Computed values

r²SCAN+rVV10 gives ZrHSe (P-6m2, no. 187) a lowest plasma energy E<sub>p</sub> over electric-field directions of 5.53 eV, a flat-surface solar absorptance of 42 %, a Q<sub>LSP</sub> (−ε′/ε″) at 1064 nm of 4.12, a power reflection coefficient at 1064 nm of 91 %, a visible light transmittance of a film 10 nm thick of 52 % and a reflectivity difference ΔR between polarisations at λ = 1064 nm of 3 points.